With r2SCAN+rVV10, we obtain for AlAs (110) [F-43m]/AlInAs2 (112) [P-4m2] [zincblende (110)] an ideal work of adhesion of 1.78 J/m2, a minimum distance across the interface of 2.45 Å and an interfacial dipole shift of 0.06 eV.

Calculations on Tl5UTe4 [C2/m, #12] with r2SCAN+rVV10 yield a volume of 34.4 Å^3/atom.

With r2SCAN, we obtain for Cu3In2GaO6 [C2/m, #12] (remark: without LO-TO splitting) a highest phonon wavenumber at q = 0 (without LO–TO splitting) of 690 cm⁻¹.

With MACE-MPA-0 (machine-learned potential), we obtain for Sr2In2O5 [P4/mmm] a formation enthalpy of -2.15 eV atom⁻¹.